DFT results

- tetragonal AgCuGa2Se4 (space group No. 82), holes: r2SCAN+SOC (remark: The undoped crystal's own electrons and holes change the coefficient by 10 μV/K or more up to 10¹⁸ per cm³ at 600 K and up to 10¹⁹ at 900 K, and the second set's often at heavier doping and lower temperature too. Those values, of which some even have their sign reversed, hang on the gap, and on giving electrons and holes the same relaxation time. r2SCAN usually makes a gap too narrow. HSE06 gives these bands a gap of 1.28 eV) Seebeck coefficient at 900 K and a carrier concentration of 1e+18 cm⁻³ -142 uV/K, Seebeck coefficient at 900 K and a carrier concentration of 1e+19 cm⁻³ 442 uV/K, Seebeck coefficient at 900 K and a carrier concentration of 1e+20 cm⁻³ 327 uV/K, Seebeck coefficient at 900 K and a carrier concentration of 1e+21 cm⁻³ 162 uV/K
- monoclinic BaP2 (space group No. 14), holes: r2SCAN+SOC (remark: The undoped crystal's own electrons and holes change the coefficient by 10 μV/K or more up to 10¹⁸ per cm³ at 600 K and up to 10¹⁹ at 900 K, and the second set's often at heavier doping and lower temperature too. Those values hang on the gap, and on giving electrons and holes the same relaxation time. r2SCAN usually makes a gap too narrow. HSE06 gives these bands a gap of 1.12 eV) Seebeck coefficient at 900 K and a carrier concentration of 1e+19 cm⁻³ 502 uV/K, Seebeck coefficient at 900 K and a carrier concentration of 1e+20 cm⁻³ 357 uV/K, Seebeck coefficient at 900 K and a carrier concentration of 1e+21 cm⁻³ 174 uV/K
- orthorhombic Ag2GeTeS2 (space group No. 44), electrons: HSE06+SOC Seebeck coefficient at 900 K and a carrier concentration of 1e+18 cm⁻³ -566 uV/K, Seebeck coefficient at 900 K and a carrier concentration of 1e+19 cm⁻³ -383 uV/K, Seebeck coefficient at 900 K and a carrier concentration of 1e+20 cm⁻³ -219 uV/K, Seebeck coefficient at 900 K and a carrier concentration of 1e+21 cm⁻³ -70 uV/K
- orthorhombic red lead (Pb3O4) (space group No. 55), electrons: HSE06+SOC Seebeck coefficient at 900 K and a carrier concentration of 1e+18 cm⁻³ -615 uV/K, Seebeck coefficient at 900 K and a carrier concentration of 1e+19 cm⁻³ -417 uV/K, Seebeck coefficient at 900 K and a carrier concentration of 1e+20 cm⁻³ -227 uV/K, Seebeck coefficient at 900 K and a carrier concentration of 1e+21 cm⁻³ -80 uV/K
- cubic indium fluoride (InF3) (space group No. 221), electrons: HSE06+SOC Seebeck coefficient at 900 K and a carrier concentration of 1e+18 cm⁻³ -528 uV/K, Seebeck coefficient at 900 K and a carrier concentration of 1e+19 cm⁻³ -331 uV/K, Seebeck coefficient at 900 K and a carrier concentration of 1e+20 cm⁻³ -150 uV/K
- KAs4O6Br (space group P6/mmm), holes: r2SCAN+SOC Seebeck coefficient at 900 K and a carrier concentration of 1e+18 cm⁻³ 740 uV/K, Seebeck coefficient at 900 K and a carrier concentration of 1e+19 cm⁻³ 542 uV/K, Seebeck coefficient at 900 K and a carrier concentration of 1e+20 cm⁻³ 344 uV/K, Seebeck coefficient at 900 K and a carrier concentration of 1e+21 cm⁻³ 148 uV/K
- trigonal strontium metatantalate (SrTa2O6) (space group No. 162), electrons: HSE06+SOC Seebeck coefficient at 900 K and a carrier concentration of 1e+18 cm⁻³ -852 uV/K, Seebeck coefficient at 900 K and a carrier concentration of 1e+19 cm⁻³ -653 uV/K, Seebeck coefficient at 900 K and a carrier concentration of 1e+20 cm⁻³ -456 uV/K, Seebeck coefficient at 900 K and a carrier concentration of 1e+21 cm⁻³ -262 uV/K
- trigonal barium zinc niobate (Ba3ZnNb2O9) (space group No. 164), holes: r2SCAN+SOC Seebeck coefficient at 900 K and a carrier concentration of 1e+18 cm⁻³ 876 uV/K, Seebeck coefficient at 900 K and a carrier concentration of 1e+19 cm⁻³ 678 uV/K, Seebeck coefficient at 900 K and a carrier concentration of 1e+20 cm⁻³ 479 uV/K, Seebeck coefficient at 900 K and a carrier concentration of 1e+21 cm⁻³ 282 uV/K
- half-Heusler yttrium platinum antimonide, electrons: HSE06+SOC Seebeck coefficient at 900 K and a carrier concentration of 1e+18 cm⁻³ -14 uV/K, Seebeck coefficient at 900 K and a carrier concentration of 1e+19 cm⁻³ -468 uV/K, Seebeck coefficient at 900 K and a carrier concentration of 1e+20 cm⁻³ -342 uV/K, Seebeck coefficient at 900 K and a carrier concentration of 1e+21 cm⁻³ -161 uV/K
- rhombohedral Ba3Ta2O8 (space group No. 166), electrons: HSE06+SOC Seebeck coefficient at 900 K and a carrier concentration of 1e+18 cm⁻³ -531 uV/K, Seebeck coefficient at 900 K and a carrier concentration of 1e+19 cm⁻³ -335 uV/K, Seebeck coefficient at 900 K and a carrier concentration of 1e+20 cm⁻³ -154 uV/K
- tetragonal Ta4Co5As5 (space group No. 82), holes: r2SCAN+SOC (remark: The undoped crystal's own electrons and holes change the coefficient by 10 μV/K or more up to 10¹⁹ per cm³ at 900 K, and the second set's often at heavier doping and lower temperature too. Those values, of which some even have their sign reversed, hang on the gap, and on giving electrons and holes the same relaxation time. r2SCAN usually makes a gap too narrow. HSE06 gives these bands a gap of 1.81 eV; The holes are so heavy that they may hop rather than move in bands, which the calculation assumes) Seebeck coefficient at 900 K and a carrier concentration of 1e+18 cm⁻³ -231 uV/K, Seebeck coefficient at 900 K and a carrier concentration of 1e+19 cm⁻³ 630 uV/K, Seebeck coefficient at 900 K and a carrier concentration of 1e+20 cm⁻³ 473 uV/K, Seebeck coefficient at 900 K and a carrier concentration of 1e+21 cm⁻³ 274 uV/K
- monoclinic Cu2HgIn2S5 (space group No. 8), electrons: r2SCAN+SOC (remark: The undoped crystal's own electrons and holes change the coefficient by 10 μV/K or more up to 10¹⁸ per cm³ at 300 K, up to 10¹⁹ at 600 K and up to 10¹⁹ at 900 K, and the second set's often at heavier doping and lower temperature too. Those values hang on the gap, and on giving electrons and holes the same relaxation time. r2SCAN can close a real gap) Seebeck coefficient at 900 K and a carrier concentration of 1e+18 cm⁻³ -64 uV/K, Seebeck coefficient at 900 K and a carrier concentration of 1e+19 cm⁻³ -77 uV/K, Seebeck coefficient at 900 K and a carrier concentration of 1e+20 cm⁻³ -74 uV/K
- sulvanite Cu3VS4 (space group No. 215), holes: r2SCAN+SOC (remark: The undoped crystal's own electrons and holes change the coefficient by 10 μV/K or more up to 10¹⁸ per cm³ at 900 K, and the second set's often at heavier doping and lower temperature too. Those values hang on the gap, and on giving electrons and holes the same relaxation time. r2SCAN usually makes a gap too narrow. HSE06 gives these bands a gap of 2.01 eV) Seebeck coefficient at 900 K and a carrier concentration of 1e+18 cm⁻³ 670 uV/K, Seebeck coefficient at 900 K and a carrier concentration of 1e+19 cm⁻³ 545 uV/K, Seebeck coefficient at 900 K and a carrier concentration of 1e+20 cm⁻³ 349 uV/K, Seebeck coefficient at 900 K and a carrier concentration of 1e+21 cm⁻³ 162 uV/K
- monoclinic Sr4Bi2O (space group No. 11), holes: r2SCAN+SOC (remark: The undoped crystal's own electrons and holes change the coefficient by 10 μV/K or more up to 10¹⁹ per cm³ at 600 K and up to 10²⁰ at 900 K, and the second set's often at heavier doping and lower temperature too. Those values, of which some even have their sign reversed, hang on the gap, and on giving electrons and holes the same relaxation time. r2SCAN usually makes a gap too narrow. HSE06 gives these bands a gap of 0.14 eV) Seebeck coefficient at 900 K and a carrier concentration of 1e+18 cm⁻³ -88 uV/K, Seebeck coefficient at 900 K and a carrier concentration of 1e+19 cm⁻³ 58 uV/K, Seebeck coefficient at 900 K and a carrier concentration of 1e+20 cm⁻³ 194 uV/K, Seebeck coefficient at 900 K and a carrier concentration of 1e+21 cm⁻³ 65 uV/K
- monoclinic La2YInO6 (space group No. 14), holes: r2SCAN+SOC Seebeck coefficient at 900 K and a carrier concentration of 1e+18 cm⁻³ 824 uV/K, Seebeck coefficient at 900 K and a carrier concentration of 1e+19 cm⁻³ 625 uV/K, Seebeck coefficient at 900 K and a carrier concentration of 1e+20 cm⁻³ 427 uV/K, Seebeck coefficient at 900 K and a carrier concentration of 1e+21 cm⁻³ 234 uV/K
- triclinic Na3BiO(OH)4·2H2O (space group No. 2), holes: HSE06+SOC (remark: The holes are so heavy that they may hop rather than move in bands, which the calculation assumes) Seebeck coefficient at 900 K and a carrier concentration of 1e+18 cm⁻³ 835 uV/K, Seebeck coefficient at 900 K and a carrier concentration of 1e+19 cm⁻³ 636 uV/K, Seebeck coefficient at 900 K and a carrier concentration of 1e+20 cm⁻³ 438 uV/K, Seebeck coefficient at 900 K and a carrier concentration of 1e+21 cm⁻³ 239 uV/K
- triclinic Sc11Nb3O24 (space group No. 1), holes: HSE06+SOC Seebeck coefficient at 900 K and a carrier concentration of 1e+18 cm⁻³ 806 uV/K, Seebeck coefficient at 900 K and a carrier concentration of 1e+19 cm⁻³ 608 uV/K, Seebeck coefficient at 900 K and a carrier concentration of 1e+20 cm⁻³ 410 uV/K, Seebeck coefficient at 900 K and a carrier concentration of 1e+21 cm⁻³ 214 uV/K
- rhombohedral GST124, holes: HSE06+SOC Seebeck coefficient at 900 K and a carrier concentration of 1e+18 cm⁻³ 69 uV/K, Seebeck coefficient at 900 K and a carrier concentration of 1e+19 cm⁻³ 213 uV/K, Seebeck coefficient at 900 K and a carrier concentration of 1e+20 cm⁻³ 223 uV/K, Seebeck coefficient at 900 K and a carrier concentration of 1e+21 cm⁻³ 88 uV/K
- orthorhombic CuNbS3 (space group No. 62), electrons: r2SCAN+SOC (remark: The undoped crystal's own electrons and holes change the coefficient by 10 μV/K or more up to 10¹⁹ per cm³ at 600 K and up to 10²⁰ at 900 K, and the second set's often at heavier doping and lower temperature too. Those values, of which some even have their sign reversed, hang on the gap, and on giving electrons and holes the same relaxation time. r2SCAN usually makes a gap too narrow) Seebeck coefficient at 900 K and a carrier concentration of 1e+18 cm⁻³ 49 uV/K, Seebeck coefficient at 900 K and a carrier concentration of 1e+19 cm⁻³ -19 uV/K, Seebeck coefficient at 900 K and a carrier concentration of 1e+20 cm⁻³ -290 uV/K, Seebeck coefficient at 900 K and a carrier concentration of 1e+21 cm⁻³ -164 uV/K
- monoclinic DyTiO3Cl (space group No. 12), electrons: HSE06 (remark: The electrons are so heavy that they may hop rather than move in bands, which the calculation assumes) Seebeck coefficient at 900 K and a carrier concentration of 1e+18 cm⁻³ -797 uV/K, Seebeck coefficient at 900 K and a carrier concentration of 1e+19 cm⁻³ -598 uV/K, Seebeck coefficient at 900 K and a carrier concentration of 1e+20 cm⁻³ -400 uV/K, Seebeck coefficient at 900 K and a carrier concentration of 1e+21 cm⁻³ -198 uV/K
- Hg3BeTe4 (space group I-42m), electrons: r2SCAN+SOC (remark: The undoped crystal's own electrons and holes change the coefficient by 10 μV/K or more up to 10¹⁸ per cm³ at 600 K and up to 10¹⁸ at 900 K, and the second set's often at heavier doping and lower temperature too. Those values hang on the gap, and on giving electrons and holes the same relaxation time. r2SCAN usually makes a gap too narrow. HSE06 gives these bands a gap of 0.60 eV) Seebeck coefficient at 900 K and a carrier concentration of 1e+18 cm⁻³ -140 uV/K, Seebeck coefficient at 900 K and a carrier concentration of 1e+19 cm⁻³ -130 uV/K
- rock-salt zinc oxide, electrons: HSE06+SOC Seebeck coefficient at 900 K and a carrier concentration of 1e+18 cm⁻³ -448 uV/K, Seebeck coefficient at 900 K and a carrier concentration of 1e+19 cm⁻³ -255 uV/K, Seebeck coefficient at 900 K and a carrier concentration of 1e+20 cm⁻³ -95 uV/K
- rhombohedral LaAgTeS (space group No. 166), electrons: r2SCAN+SOC Seebeck coefficient at 900 K and a carrier concentration of 1e+18 cm⁻³ -711 uV/K, Seebeck coefficient at 900 K and a carrier concentration of 1e+19 cm⁻³ -513 uV/K, Seebeck coefficient at 900 K and a carrier concentration of 1e+20 cm⁻³ -316 uV/K, Seebeck coefficient at 900 K and a carrier concentration of 1e+21 cm⁻³ -129 uV/K
- cubic AuSbF6 (space group No. 225), holes: r2SCAN+SOC (remark: The undoped crystal's own electrons and holes change the coefficient by 10 μV/K or more up to 10²⁰ per cm³ at 600 K and up to 10²⁰ at 900 K, and the second set's often at heavier doping and lower temperature too. Those values, of which some even have their sign reversed, hang on the gap, and on giving electrons and holes the same relaxation time. r2SCAN usually makes a gap too narrow. HSE06 gives these bands a gap of 1.70 eV) Seebeck coefficient at 900 K and a carrier concentration of 1e+18 cm⁻³ -214 uV/K, Seebeck coefficient at 900 K and a carrier concentration of 1e+19 cm⁻³ -203 uV/K, Seebeck coefficient at 900 K and a carrier concentration of 1e+20 cm⁻³ 86 uV/K, Seebeck coefficient at 900 K and a carrier concentration of 1e+21 cm⁻³ 249 uV/K